DFT results

compound; symmetry; case; method; remark; result
YTi2Pd9; P4/mmm; Pt incorporated on the Pd sublattice (site 4 of 4), 1 out of 18; GGA-PBEsol; -; ΔE_sub -0.30 eV
Ca2AlTaO6; Fm-3m; -; r²SCAN; doubtful; directional harmonic mean hole mass ⟨1/mh*⟩⁻¹ 1.138 m₀
Zr0.56Ti0.44Ox glass; -; -; r²SCAN+rVV10; "a learned potential made the glass; this method failed its lab check; its conductivities tend to be low"; "100 K thermal conductivity by the Allen-Feldman (AF) method 0.493 W/m·K; 150 K thermal conductivity by the Allen-Feldman (AF) method 0.721 W/m·K; 200 K thermal conductivity by the Allen-Feldman (AF) method 0.887 W/m·K; 250 K thermal conductivity by the Allen-Feldman (AF) method 1.01 W/m·K; 400 K thermal conductivity by the Allen-Feldman (AF) method 1.19 W/m·K; 500 K thermal conductivity by the Allen-Feldman (AF) method 1.25 W/m·K"
PNF2; Cmc21; P 2p core level, reference: CoP, in space group 62; r²SCAN; -; "VBM-referenced binding energy (BE) 132.36 eV; core-level shift 2.86 eV; initial-state component of the XPS chemical shift -0.19 eV; screening correction to the initial-state core-level shift 3.05 eV"
AgZnCrF6; P-31c; -; r²SCAN+U shifted to the HSE06 gap; -; "lowest photon energy with direct absorption coefficient α_dir ≥ 1 μm⁻¹ 4.90 eV; theoretical absorption onset relative to the band gap 0.26 eV; lowest photon energy with direct absorption coefficient α_dir ≥ 10 μm⁻¹ 4.98 eV; α_direct at λ = 589 nm 0.00 per μm; maximum theoretical PV efficiency for a 0.5-micrometer-thick absorber (direct absorption only) 0.0 %"
HfZrIr; Pnma; -; r²SCAN; -; "Hf 5d PDOS at EF (states/eV/Hf atom) 0.70; Zr 4d PDOS at EF (states/eV/Zr atom) 0.79; Ir 5d PDOS at EF (states/eV/Ir atom) 0.25"
C14H14CdN4S2; P21/c; -; r²SCAN+rVV10 shifted to the HSE06 gap; -; "lowest photon energy with direct absorption coefficient α_dir ≥ 1 μm⁻¹ 4.78 eV; theoretical absorption onset relative to the band gap 0.11 eV; lowest photon energy with direct absorption coefficient α_dir ≥ 10 μm⁻¹ 4.97 eV; α_direct at λ = 589 nm 0.00 per μm; maximum theoretical PV efficiency for a 0.5-micrometer-thick absorber (direct absorption only) 0.0 %"
Be2SnGeP4; I-4; -; r²SCAN; -; "vibrational free energy at 50 K 59 meV atom⁻¹; vibrational free energy at 100 K 58 meV atom⁻¹; vibrational free energy at 200 K 48 meV atom⁻¹; vibrational free energy at 298 K 30 meV atom⁻¹; vibrational free energy at 600 K -62 meV atom⁻¹; vibrational free energy at 1000 K -240 meV atom⁻¹"
HfAg; P4/nmm; (001) surface, ending in Ag over Hf; r²SCAN; -; WF 4.16 eV
antiferrodistortive SrTiO3; -; hole transport; HSE06 + SOC; -; "thermoelectric power at 900 K and a carrier density of 1e+18 cm⁻³ 844 uV/K; thermoelectric power at 900 K and a carrier density of 1e+19 cm⁻³ 645 uV/K; thermoelectric power at 900 K and a carrier density of 1e+20 cm⁻³ 447 uV/K; thermoelectric power at 900 K and a carrier density of 1e+21 cm⁻³ 251 uV/K"
RbTlWS4; P21/m; -; r²SCAN+rVV10; -; E_form -0.86 eV atom⁻¹
Cs2Co3F8; C2/m; -; r²SCAN+U; -; effective mass of electrons along the crystallographic b axis 37 m₀
LaScGa3; Cmcm; -; r²SCAN; -; "magnitude of the Sc quadrupole coupling constant 11.6 MHz; highest pure quadrupole resonance frequency of scandium 2.48 MHz"
In2Zr3Te6; C2/m; -; r²SCAN+rVV10; -; "free-carrier plasma energy without interband screening 2.63 eV; minimum principal-axis bare plasma energy ħω_p,min 1.07 eV; lowest plasmon excitation energy 0.79 eV; optical transparency window width ΔE above the plasmon 0.00 eV; solar absorptivity of the opaque material 60 %; daylight transmission at 10 nm thickness 41 %"
Fe4Pt5Zn; P4/mmm; -; r²SCAN + SOC; -; "magnetic anisotropy energy density 4.51 MJ/m³; magnetocrystalline anisotropy field μ₀H_A 9.4 T; magnetic hardness parameter √(K/(μ₀M_s²)) 1.98; theoretical maximum energy product 288 kJ/m³; spin magnetization 1.20 T"
Li2TiF6; Fm-3m; -; PET-MAD-S 1.6 (machine-learned potential); -; lowest optical phonon frequency at Γ (imaginary shown as negative) -228.4 cm-1
CsV3O8; P21/m; -; a fit to the RPA's screening (on r²SCAN's bands); -; range-separation parameter μ 1.32 Å⁻¹
Gd7YNb8O32; C2; -; HSE; -; theoretical band-gap energy 5.23 eV
Sc3Ti4; P63/m; -; r²SCAN; -; "Sc 3d PDOS at EF (states/eV/Sc atom) 0.67; Ti 3d PDOS at EF (states/eV/Ti atom) 0.88"
GaIrSe3; P21/m; -; r²SCAN+rVV10; -; C46 3.3 GPa
C6H16Br4N2Pb; P21/c; -; r²SCAN+rVV10; -; "Pb 6p orbital occupancy per atom 1.2; mean energy of the filled lead 6p states measured from the valence band edge -2.76 eV; C 2p orbital occupancy per atom 3.0; mean energy of the filled carbon 2p states measured from the valence band edge -4.96 eV; Br 4p orbital occupancy per atom 5.5; mean energy of the filled bromine 4p states measured from the valence band edge -1.71 eV"
HgZnSe2; Pna21; Hg antisite on the Zn site, in the growth environment that most promotes this defect; r²SCAN+rVV10 with HSE06 band edges; -; formation energy ΔEf with the Fermi level at the center of the bandgap 0.19 eV
LaScGa2Al2(0001); P-3m1; GaAl termination above Sc; r²SCAN; -; WF 3.81 eV
Y2SnGe; P21/m; -; r²SCAN; -; average volume per atom 25.2 Å^3/atom